Simulation summary

We ran r2SCAN+U+rVV10 on Hg₃VO₂F₆ in R-3m, no. 166 and found that its density is 7.87 g/cm³ and its energy above competing phases is -21 meV/atom.
When Cs2LiCoCl6 in Pnnm is calculated with r2SCAN+rVV10, the density is 3.55 g/cm³, the energy above competing phases is -24 meV/atom and the cohesive energy is 3.42 eV/atom.
We ran PBE on ThCo2Si2 in I4/mmm and found that its density is 8.57 g/cm³, its cohesive energy is 5.89 eV/atom and its states at Fermi level is 0.62 per eV per atom.
When ZrTaSi₂ in P2₁/m, no. 11 is calculated with PBEsol, the density is 8.501 g/cm³, the mean distance to the nearest neighbour is 2.536 Å, the lattice constant a is 5.131 Å, the lattice constant b is 3.760 Å, the lattice constant c is 6.651 Å and the β of the conventional cell is 91.38 °.
When unstrained TiN (B1, Fm-3m) is measured, the density is 5.39 g/cm³ (298 K, composition about TiN0.97). We ran PBEsol on TiN (-3.6% uniaxial strain along [110]) and found that its density is 5.636 g/cm³, its mean distance to the nearest neighbour is 2.079 Å, its shortest distance from Ti to its first shell of neighbours is 2.079 Å, its longest distance from Ti to its first shell of neighbours is 2.112 Å and its mean transverse strain is 0.904 %.
We ran r2SCAN on ThIrP in P-6m2, no. 187 and found that its density is 12.64 g/cm³, its cohesive energy is 6.86 eV/atom and its states at Fermi level is 0.491 per eV per atom.
As measured, TmAgTe2 (trigonal, CuScS2 type, P3m1) has a density of 7.93 g/cm³ (X-ray). When TmAgTe₂ in P-3m1, no. 164 is calculated with r2SCAN+rVV10, the density is 7.93 g/cm³ and the energy above competing phases is 8 meV/atom.
When GdNi4Sn in F-43m is calculated with r2SCAN, the density is 9.81 g/cm³, the energy above competing phases is 53 meV/atom, the cohesive energy is 4.62 eV/atom and the states at Fermi level is 0.84 per eV per atom.